Computed values

Crystal; Symmetry; Case; Theory; Remark; Result
tetragonal Ag12 Al3 Zn1; No. 123; -; r2SCAN; -; average imaginary part of the interband relative permittivity (800–2500 nm) 21
Y2CrO6; I-42m; -; r2SCAN; -; "Fröhlich polaron constant α of conduction electrons 3.47; electron polaron stabilization energy 212 meV; electron polaron mass 3.7 m0; hole Fröhlich parameter α_h 5.04; hole polaron binding energy 318 meV; average longitudinal optical (LO) phonon energy 58 meV"
monoclinic europium aluminum borate; No. 5; -; r2SCAN; -; "spacing between the uppermost valence band and the next one of like spin 0.22 eV; energy offset to the valence-band maximum of the other spin channel 0.12 eV"
triclinic C16H16N6O12; No. 2; -; r2SCAN+rVV10; -; "first-neighbor distance r(H–N) 1.02 Å; first-neighbor distance r(C–H) 1.08 Å; first-neighbor distance r(O–N) 1.22 Å; first-neighbor distance r(C–O) 1.25 Å; C–C nearest-neighbor distance 1.38 Å"
tetragonal Ir1 La5 Se4; No. 139; -; r2SCAN+rVV10; -; mean atomic volume 27.9 A^3/atom
orthorhombic Ca2 Ga4 O18 Si5; No. 66; temperature: 300, mass of: Ga, mass: 27.0; Boltzmann equation in r2SCAN, with Ga's mass set to 27; -; "average phonon linewidth-to-frequency ratio at 300 K from the r2SCAN Boltzmann transport equation with the mass of one element modified 1.99 %; share of κ_lat due to interband phonon tunnelling at 300 K (r2SCAN, Boltzmann equation, mass substitution on one element) 19.99 %; 4-phonon to total scattering rate ratio τ_4ph⁻¹/τ_tot⁻¹ for heat-carrying modes with one element's mass rescaled (phonon BTE, r2SCAN, 300 K) 20.1 %; κ-weighted median phonon MFP at 300 K with mass substitution on one element (Boltzmann transport, r2SCAN meta-GGA) 44.6 nm"
V3Si0.25Sb0.75; No. 223; randomly mixed alloy; r2SCAN; -; "average V–Si nearest-neighbor distance 2.64 Å; average V–Sb nearest-neighbor distance 2.74 Å"
VTe3; P21/c; -; r2SCAN+rVV10; -; first-neighbor distance r(V–Te) 2.64 Å
brownmillerite dicalcium ferrite; -; T = 300 K; r2SCAN+U; -; "median mean free path of heat-carrying phonons 25 nm; median v_g of heat-carrying phonons 3.5 km/s; median relaxation time τ of the heat carriers 7.4 ps"
orthorhombic Nb4 Ta1 Ti3; No. 71; -; r2SCAN; -; "fractional change in magnetic moment per fractional change in volume 3.72; inverse volume compressibility 146 GPa"
HfO2; Pca21; Li on Hf's site; HSE06; further charges may be stable; "charge-state transition level (-1/-3) referenced to the VBM 1.72 eV; charge-state transition level (-1/-3) under the CBM 4.37 eV"
Mo2RhPt6; C2/m; -; r2SCAN; -; "11 component of the elastic stiffness tensor in Voigt notation 441 GPa; 12 component of the elastic stiffness tensor in Voigt notation 232 GPa; 13 component of the elastic stiffness tensor in Voigt notation 193 GPa; 22 component of the elastic stiffness tensor in Voigt notation 416 GPa; 23 component of the elastic stiffness tensor in Voigt notation 215 GPa; 33 component of the elastic stiffness tensor in Voigt notation 435 GPa"